We ran r2SCAN meta-GGA on AcH2At (P-3m1) and found that its r2SCAN E_g w/o SOC is 2.78 eV.

When Ni6SnSb (Pmm2) is calculated with r2SCAN meta-GGA, the absorptive part of the interband relative permittivity at 3 eV is 7.4 and the absorptive part of the interband relative permittivity at 5 eV is 8.6.

When RbNdCr2O8 (#164) is calculated with HSE06 hybrid DFT (remark: 4f levels left out), the calculated E_g is 4.08 eV.

When Cu(NO3)2 (#2) is calculated with r2SCAN+rVV10 shifted to the HSE06 gap, the direct absorption onset at α = 1 μm⁻¹ is 3.47 eV, the calculated onset energy in excess of the band gap E_g is 0.12 eV, the direct absorption onset at α = 10 μm⁻¹ is 4.49 eV, the absorption coefficient at 589 nm from direct transitions is 0.00 per μm and the ideal solar conversion efficiency of a 0.5 micron thick PV cell without phonon-assisted absorption is 1.2 %.

We ran r2SCAN meta-GGA on Ti4Cu3Zn2 (#12) and found that its calculated E_g is 0.00 eV.

When MnNiSi (#189) is calculated with r2SCAN meta-GGA, the manganese electric field gradient (V_zz) is -0.73 ×10²¹ V/m², the EFG asymmetry parameter η at the Mn site is 0.64, the absolute value of the nuclear quadrupole coupling constant of manganese is 5.82 MHz, the Mn NQR frequency ν_NQR (highest line) is 1.63 MHz, the nickel electric field gradient (V_zz) is 0.21 ×10²¹ V/m² and the EFG asymmetry parameter η at the Ni site is 0.89.

When La2Al2Ge3 (#12) is calculated with r2SCAN meta-GGA, the percentage of the positive CTE contribution offset by negative-Grüneisen modes at 300 K (r2SCAN) is 0.00 % and the α_V/3 at 300 K (r2SCAN, full QHA) is 12.3 ppm/K.

We ran r2SCAN meta-GGA on La2MgNi4Sb3 (P-4m2) and found that its average net Bader charge per La atom is 1.50 e, its average net Bader charge per Mg atom is 1.46 e, its average net Bader charge per Ni atom is -0.67 e and its average net Bader charge per Sb atom is -0.60 e.

We ran HSE06+SOC on electrons in Ca2CdAs2 (Cmc21) and found that its Seebeck coefficient at 600 K and a carrier concentration of 1e+18 cm⁻³ is -422 μV K⁻¹, its Seebeck coefficient at 600 K and a carrier concentration of 1e+19 cm⁻³ is -251 μV K⁻¹, its Seebeck coefficient at 600 K and a carrier concentration of 1e+20 cm⁻³ is -145 μV K⁻¹ and its Seebeck coefficient at 600 K and a carrier concentration of 1e+21 cm⁻³ is -67 μV K⁻¹.

We ran HSE06 hybrid DFT on MgSc3Ir2(110) (#123) (slab thickness = 4.4 Å) (remark: doubtful: it includes the strain energy of another functional's geometry) and found that its surface energy is 1.42 J/m2.

We ran r2SCAN meta-GGA on ZrTa2W (#123) and found that its DOS at E_F is 1.34 per eV per atom.

When FeCoP (#62) is calculated with r2SCAN meta-GGA, the highest magnetic moment on any atom is 2.15 μB, the magnetisation μ_0M is 0.78 T, the magnitude of the spin polarization at the Fermi level is 42 % and the energy of the lowest non-ferromagnetic order relative to the ferromagnetic state is 33 meV per magnetic atom.

When YTiCu2 (#123) (in the YTiRu2 lattice) is calculated with HSE06 hybrid DFT, the calculated E_g is 0.00 eV.

When BiAlS (C2/m) is calculated with r2SCAN+rVV10, the spectral extent of optical hyperbolicity is 2.38 eV and the mean ε2 over 800–2500 nm (interband only, no Drude term) is 0.96.

We ran rVV10 on a 2D form of VSe2H (bilayer, 180° twist, Se on top of H) and found that its interlayer binding energy of the bilayer is 0.403 J/m2.

When Mn replacing Sn (Mn_{Sn}) in Ca2SnO4 (#55) (sublattice concentration 1/8) is calculated with AM05 (remark: doubtful: it includes the strain energy of another functional's geometry), the ΔE_sub is 0.22 eV.